Simulation summary

1. GaTeH [P-1]: DFT-LDA cell volume V 136.1 Å³, number of atoms in the cell 6, volume per atom 22.68 Å³
2. MgSrGe [Pnma]: r2SCAN meta-GGA unit cell volume (Z = 4) 309.4 Å³
3. RuSbS [P2_1/c]: optB88-vdW cell volume 231.6 Å³, number of formula units Z 4
4. 4H diamond (C) [P63/mmc]: PET-OMat-S (machine-learned potential) volume of the conventional unit cell 45.76 Å³, number of atoms in the cell 8
5. Sn [P6_3/mmc]: DFT-LDA unit-cell volume (8 atoms) 263.4 Å³
6. pyrite-type SiP2 [Pa-3]: PBE+D3 cell volume (Z = 4) 186.9 Å³
7. Bi2FeCrO6 [C2/m]: r2SCAN+U volume of the conventional unit cell 552.4 Å³, number of formula units Z 4
8. Mn3MoNbP5 [Pnma]: r2SCAN+rVV10 cell volume 568.0 Å³, number of atoms in the cell 40
9. NiCoHf4 [I422]: r2SCAN meta-GGA unit-cell volume (12 atoms) 214.7 Å³
10. Zn2CdMg2S5 [Cm]: r2SCAN meta-GGA unit cell volume 876.4 Å³, number of formula units Z 4, volume per atom 21.91 Å³
11. Hf5Si3 [P63/mcm]: r2SCAN meta-GGA unit-cell volume 293.0 Å³, number of formula units Z 2
12. SnAuNi [I4/mmm]: DFT (PBEsol) unit-cell volume 203.6 Å³, number of atoms in the cell 12
13. Co5Ga6 [Immm]: PET-OMat-S (machine-learned potential) unit cell volume 280.5 Å³, number of atoms in the cell 22, volume per atom 12.75 Å³
14. C3H7O3Br [P1]: r2SCAN+rVV10 unit cell volume (14 atoms) 149.8 Å³
15. Al5N3As2 [C2]: r2SCAN meta-GGA unit cell volume (20 atoms) 286.1 Å³
16. ZnPdZrMg [F-43m]: MS-B86bl unit cell volume (16 atoms) 278.9 Å³, volume per atom 17.43 Å³
17. In3MgON3 [Pmc2_1]: r2SCAN+rVV10 cell volume V 234.4 Å³, number of atoms in the cell 16
18. InDy2Si2 [Pbam]: r2SCAN meta-GGA cell volume V (Z = 4) 435.0 Å³, volume per atom 21.75 Å³
19. GaMgY [P-62m]: r2SCAN meta-GGA unit cell volume 202.4 Å³, number of atoms in the cell 9
20. Pd4FeDy [P-6m2]: PET-OMat-S (machine-learned potential) unit cell volume 106.2 Å³, number of atoms in the cell 6, volume per atom 17.70 Å³
21. CeVSe3 [Cmcm]: r2SCAN meta-GGA cell volume 456.6 Å³, number of formula units Z 4, volume per atom 22.83 Å³
22. Nb6AcKCl18 [R3]: r2SCAN+rVV10 volume of the conventional unit cell (hexagonal axes) 1959 Å³, number of atoms in the cell 78
23. RuNb [Pmmn]: DFT (PBEsol) volume of the unit cell (Z = 2) 62.45 Å³
24. Ta2Ge3 [I4/mmm]: r2SCAN meta-GGA unit cell volume (10 atoms) 163.3 Å³
25. Y3Pd7Au2 [Cmmm]: r2SCAN+rVV10 unit cell volume (Z = 2) 415.0 Å³, volume per atom 17.29 Å³
26. Au2Cs2I3Cl3 [Fmm2]: PET-MAD-S 1.6+D3(BJ) (machine-learned potential) unit cell volume 1405 Å³, number of formula units Z 4
27. AlP [P4_2/mnm]: DFT-LDA conventional cell volume (Z = 4) 167.6 Å³
28. In2Zn2CdO6 [R3m]: r2SCAN meta-GGA unit-cell volume (hexagonal axes) 443.6 Å³, number of atoms in the cell 33
29. ZrHf5O2 [C2]: r2SCAN meta-GGA unit cell volume 274.5 Å³, number of formula units Z 2
30. face-centered cubic Li: DFT (PBEsol) unit cell volume 80.75 Å³, number of atoms in the cell 4
31. Al2Ni2ScLa [P-3m1]: DFT-LDA conventional cell volume (6 atoms) 106.7 Å³, volume per atom 17.78 Å³
32. Cs2Hg3Hf2S8 [P-1]: MACE-MPA-0 (machine-learned potential) cell volume (15 atoms) 483.4 Å³